Computed values

compound & symmetry & system & functional & remark & result \\
\hline
Bi(TeO3)I & P2_1/c & - & r2SCAN+rVV10 & - & mean Bader charge (Bi) 1.92 e; mean Bader charge (Te) 2.33 e; mean Bader charge (I) -0.54 e; mean Bader charge (O) -1.24 e \\
Ca8NiCu2 & C2/m & - & r2SCAN+rVV10 & - & quadrupole coupling size (Cu) 12.1 MHz; highest NQR line (Cu) 6.96 MHz \\
CaAu2Al3 & C2/m & - & r²SCAN & - & elastic constant (C11) 158 GPa; elastic constant (C12) 68.3 GPa; elastic constant (C13) 65.2 GPa; elastic constant (C22) 149 GPa; elastic constant (C23) 67.8 GPa; elastic constant (C33) 127 GPa \\
Ba3MgTa2O9 (barium magnesium tantalate) & P-3m1 & at 3 GPa & HSE06+BSE & doubtful: the reference from which the result counts may be unsound & binding energy of the lowest direct exciton 0.633 eV \\
BaAl2Te2Se2 & Pnc2 & - & r²SCAN & - & lowest optical phonon at the zone centre (negative if imaginary) 29.93 cm⁻¹; mean electronic relative permittivity 5.297; long-wavelength refractive index (mean over directions) 2.301 \\
Al2Si & P2_1/m & - & r²SCAN & - & energy of formation 0.04 eV/atom \\
Rh2Zn & Cm & - & r²SCAN & - & resistivity times mean free path along worst axis 16.4 ×10⁻¹⁶ Ω m² \\
DyIBr2 & C2/m & - & r2SCAN+rVV10 & - & hole mass (at 3° from [101]) 0.61 m_e; hole mass (along b) 1.9 m_e; hole mass (at 2° from [10−1]) 3.7 m_e \\
Pd(NO3)2 (palladium(II) nitrate) & P2_1/c & missing O atom (VO), site multiplicity 4, Wyckoff letter e, coordinates 0.33 0.19 0.96 & r2SCAN+rVV10 with HSE06 band edges & - & zero phonon line (hole capture at charge -1) 2.87 eV; relaxation energy (hole capture at charge -1) 0.27 eV; mean phonon energy (hole capture at charge -1) 78 meV; lower bound on the Huang Rhys factor (hole capture at charge -1) 3.5; classical barrier to nonradiative capture (hole capture at charge -1) 6.23 eV; emission peak if radiative (hole capture at charge -1) 2.60 eV \\
LaRhSbO6 & P312 & - & PBEsol+U & - & electronic permittivity 5.82; ionic permittivity 10.5; refractive index 2.41; birefringence 0.275; reflectance below the gap 0.171; electronic polarisability 18.1 Å³ per formula unit \\
Mn(BF4)F & C2/c & - & r2SCAN+U & - & highest phonon frequency 1168 cm-1; highest longitudinal phonon frequency at gamma 1168 cm-1 \\
Mn3Si & Fm-3m & -2.4% uniaxial strain along [001] & HSE & - & net moment 0.75 μB/atom \\